Q: What does r2SCAN+SOC give for TaVGa in Imma, #74?
A: The cell volume is 180.9 Å³, the number of formula units Z is 4 and the volume per atom is 15.07 Å³.

Task: estimate the PET-OMat-S (machine-learned potential) result for YMn2Sn2 in I4/mmm, #139 (remark: not the ground state).
Answer: cell volume 212.5 Å³, number of atoms in the cell 10 and volume per atom 21.25 Å³

Task: estimate the r2SCAN+rVV10 result for Cs2WSe4 in Pnma.
Answer: cell volume 1011 Å³ and number of atoms in the cell 28

Q: What does r2SCAN+rVV10 give for CaCdBr2 in R-3m, #166?
A: The cell volume (hexagonal axes, Z = 3) is 468.7 Å³.

Task: estimate the vdW-DF result for Zr2N in Pnnm.
Answer: cell volume 100.4 Å³ and number of formula units Z 2

Task: estimate the GAM result for Cs2Co4Se3S in Amm2, #38 (remark: doubtful).
Answer: cell volume 486.6 Å³ and number of atoms in the cell 20

Task: estimate the MACE-MPA-0 (machine-learned potential) result for TlAlO2 in Ima2.
Answer: cell volume (Z = 4) 251.8 Å³

Task: estimate the HSE06 result for Ca3Ta2O3Te4 in P6_3, #173.
Answer: cell volume (24 atoms) 557.4 Å³